## C12H19NO6 (space group P2_1)
r2SCAN+rVV10 results
energy separation ΔE to the next valence band: 0.18 eV

## Cl6LiNpPb (space group P-31c)
r2SCAN+U results
μ_0M_s: 0.18 T

## Na4MnPu3S8 (space group R-3m)
r2SCAN meta-GGA results
magnetization M: 0.6 Bohr magnetons per atom

## AgPdRhF6 (space group P42nm)
HSE06 hybrid DFT results
calculated bandgap: 2.0 eV